Calculated properties

Compound, Symmetry, Method, Result
TaNb2Co8Ni, Pmm2, PBE, conventional cell volume (Z = 1) 145.3 Å³
ε-iron monosilicide, #198, LDA, unit cell volume (Z = 4) 84.12 Å³
Se3 Si2 Te4 Zr2, #2, r2SCAN+rVV10, unit-cell volume (Z = 2) 691.7 Å³; volume per atom 31.44 Å³
zinc iron oxide Zn2FeO3, #119, r2SCAN+U, cell volume V (12 atoms) 144.2 Å³; volume per atom 12.02 Å³
thallium uranium oxide Tl2U2O7, #12, r2SCAN, cell volume (Z = 2) 400.4 Å³
Ca3Li2Zn2P4, P-3m1, PET-OMat-S (machine-learned potential), volume of the unit cell 212.7 Å³; number of atoms in the cell 11
Hg3 Mg2 Se3 Te3 Zn1, #8, PET-MAD-S 1.6 (machine-learned potential), unit cell volume 728.3 Å³; number of formula units Z 2; volume per atom 30.35 Å³
intermetallic SrAu4Bi4, #87, HSEsol, conventional cell volume 475.3 Å³; number of formula units Z 2
lithium aluminum antimonide Li3Al3Sb4, #111, r2SCAN+rVV10, unit cell volume (10 atoms) 246.2 Å³
strontium palladium copper germanide Sr2Pd2CuGe3, #6, PBEsol, cell volume V (8 atoms) 163.1 Å³
ordered BaLaAgSe0.5S2.5, #8, SevenNet-0 (machine-learned potential), cell volume V 660.2 Å³; number of atoms in the cell 24
K2HfF4BrCl, Cm, r2SCAN+SOC, conventional cell volume (Z = 2) 388.9 Å³